{"formula": "BaIn3Bi2 intermetallic", "sg": "#12", "xc": "r²SCAN+rVV10", "shear modulus [GPa]": 13.6, "Young's modulus [GPa]": 35.7, "Poisson ratio": 0.31, "density [g/cm³]": 7.72, "hydrostatic bulk modulus [GPa]": 31.8, "universal anisotropy index": 1.2}
{"formula": "Hf4TiRh3 intermetallic", "sg": "#47", "xc": "r2SCAN", "shear modulus [GPa]": 55.1, "Young's modulus [GPa]": 149, "Poisson ratio": 0.35, "density [g/cm³]": 12.5, "hydrostatic bulk modulus [GPa]": 162, "universal anisotropy index": 0.16}